Calculated properties

YVGe (space group P4/nmm) was studied in r2SCAN, where its number of 4p electrons per germanium atom in filled states equals 3.2 and its band center ε_4p − EF of occupied Ge states equals -2.57 eV.